Computed values

1. CsO8PuS2 (No. 148): r²SCAN+U cell volume V (hexagonal axes) 624.2 Å³, number of formula units Z 3, volume per atom 17.34 Å³
2. MgHgZn3S3Te2 (Cm): DFT (r2SCAN) cell volume V (20 atoms) 495.4 Å³, volume per atom 24.77 Å³
3. Hg4STe3 (No. 215): DFT (PBE) cell volume V 273.0 Å³, number of formula units Z 1
4. intermetallic Hf3CuCo2 (No. 164): PET-OMat-S (machine-learned potential) cell volume V 192.4 Å³, number of formula units Z 2
5. AsBaFHg (No. 129): WC cell volume V (8 atoms) 174.4 Å³
6. hafnium tin boride Hf3SnB (No. 221): r²SCAN+rVV10 cell volume V 94.55 Å³, number of formula units Z 1, volume per atom 18.91 Å³
7. nickel boride NiB (No. 63): vdW-DF-cx cell volume V 63.90 Å³, number of atoms in the cell 8
8. vanadium iodide VI2 (No. 166): r²SCAN+rVV10 cell volume V (hexagonal axes) 288.0 Å³, number of formula units Z 3, volume per atom 32.00 Å³
9. cadmium zinc tin arsenide CdZnSn2As4 (No. 82): r²SCAN+rVV10 cell volume V 422.9 Å³, number of formula units Z 2
10. Li2CdSnS4 (Pmn21): DFT (r2SCAN) cell volume V 365.1 Å³, number of formula units Z 2
11. barium cadmium antimonide BaCd2Sb2 (No. 36): DFT (PBEsol) cell volume V 609.1 Å³, number of formula units Z 4, volume per atom 30.45 Å³
12. C4HfNZr7 (No. 160): DFT (PBEsol) cell volume V (hexagonal axes) 597.2 Å³, number of atoms in the cell 39, volume per atom 15.31 Å³